DFT results

ZrNb4Al2C3 (R-3m), partner: Zn(0001) by r2SCAN+rVV10 -> adhesion energy per unit area on Zn(0001) calculated with r2SCAN+rVV10 3.61 J m-2